DFT results

When cubic SrCd intermetallic (No. 221) is calculated with LAK, the volume of the conventional unit cell is 70.47 Å³ and the number of formula units Z is 1.
When trigonal hafnium aluminum oxide (Hf6Al2O) (No. 164) is calculated with r2SCAN meta-GGA, the cell volume V is 164.6 Å³, the number of atoms in the cell is 9 and the volume per atom is 18.28 Å³.